DFT results

Cu3Au-type Pt₃Zn by PBEsol → total magnetic moment per formula unit 0.00 μB
Co₂FeRuS₅ (I-4m2, No. 119) by r2SCAN+rVV10 → total magnetic moment per formula unit 0.79 μB